Sr2CoCu (space group #160) by HSE06 (remark: doubtful) → unit-cell volume (hexagonal axes) 391.9 Å³, number of atoms in the cell 12
La2Pd2Ge (space group #71) by r2SCAN → unit cell volume 227.4 Å³, number of formula units Z 2, volume per atom 22.74 Å³
Nb3Te2 (space group #69) by r²SCAN+D3(BJ) → conventional cell volume (20 atoms) 443.9 Å³
Pb4Cu2SeTe5 (space group #156) by PBEsol → volume of the conventional unit cell 326.9 Å³, number of formula units Z 1
InAlN2 (space group #160) by PBE → unit cell volume (hexagonal axes) 159.2 Å³, number of formula units Z 3, volume per atom 13.27 Å³
Ba2SrSi3O9 (space group #166) by rigid-ion Morse (force field) → volume of the conventional unit cell (hexagonal axes) 540.4 Å³, number of formula units Z 3
C7H9ClN4O2 (space group #2) by r²SCAN+rVV10 → volume of the unit cell (Z = 2) 428.3 Å³, volume per atom 9.310 Å³
CsNa2YBi2 (space group #26) by r2SCAN → volume of the unit cell (12 atoms) 463.8 Å³
GeF4 (space group #15) by PET-MAD-S 1.6+D3(BJ) (machine-learned potential) → unit-cell volume 275.0 Å³, number of formula units Z 4
ordered Cd0.5Hg0.5S0.5Se0.5 (space group #160) by PBEsol → cell volume V (hexagonal axes, 24 atoms) 641.4 Å³
alpha-AuO2F6 by r²SCAN+D3(BJ) → unit-cell volume (9 atoms) 112.7 Å³
Cs2SiTe4 (space group #12) by r²SCAN+rVV10 → unit cell volume (28 atoms) 1204 Å³
ordered SnS1.5Se0.5 (space group #164) by r²SCAN+D3(BJ) → volume of the conventional unit cell (12 atoms) 286.5 Å³, volume per atom 23.87 Å³
IrRh2Al3 (space group #164) by PBE → cell volume (Z = 1) 81.55 Å³
MnFeTi4O8 (space group #216) by MACE-MPA-0 (machine-learned potential) → volume of the conventional unit cell (Z = 4) 653.6 Å³
Mn2N (space group #194) by TM (remark: doubtful: the cell isn't fully relaxed) → unit-cell volume (6 atoms) 51.98 Å³
TiRhIr2Al8 (space group #123) by r2SCAN → unit-cell volume (12 atoms) 211.7 Å³, volume per atom 17.64 Å³
TaVCN (space group #156) by PBEsol → volume of the unit cell 39.93 Å³, number of atoms in the cell 4
Sc6Sn2S (space group #164) by PBEsol → unit cell volume 190.7 Å³, number of atoms in the cell 9
Na2LiNbO4 (space group C2221) by r2SCAN → unit cell volume (32 atoms) 457.6 Å³
SrTiGa4 (space group #191) by PET-OMat-S (machine-learned potential) → cell volume 125.7 Å³, number of atoms in the cell 6
GaAlB2P4 (space group #38) by MS2 → volume of the conventional unit cell 252.6 Å³, number of formula units Z 2
TaMoSTe3 (space group #156) by rev-vdW-DF2 → volume of the conventional unit cell 145.5 Å³, number of atoms in the cell 6, volume per atom 24.25 Å³
monoclinic TaTe2 (space group #12) by r²SCAN+D3(BJ) → volume of the conventional unit cell 477.3 Å³, number of atoms in the cell 18, volume per atom 26.52 Å³
CeRhIn5 (space group #123) by revPBE+D3 → conventional cell volume (Z = 1) 160.0 Å³
Pt2CuB (space group #74) by PET-MAD-S 1.6 (machine-learned potential) → unit cell volume 201.9 Å³, number of formula units Z 4
ordered Sc0.4In0.2Al0.4N (space group #12) by PET-MAD-S 1.6 (machine-learned potential) → volume of the unit cell 207.4 Å³, number of atoms in the cell 20, volume per atom 10.37 Å³
sudovikovite (PtSe2) by vdW-DF2 → conventional cell volume 75.20 Å³, number of atoms in the cell 3
CGe7 (space group #25) by r2SCAN → unit-cell volume 157.9 Å³, number of formula units Z 1, volume per atom 19.74 Å³
WTaMo4 (space group #65) by r2SCAN → cell volume 192.0 Å³, number of formula units Z 2
CuCoF6 (space group #148) by r2SCAN → conventional cell volume (hexagonal axes) 273.4 Å³, number of formula units Z 3, volume per atom 11.39 Å³
NaCaSnBrCl4 (space group #14) by r²SCAN+rVV10 → unit-cell volume (Z = 4) 804.5 Å³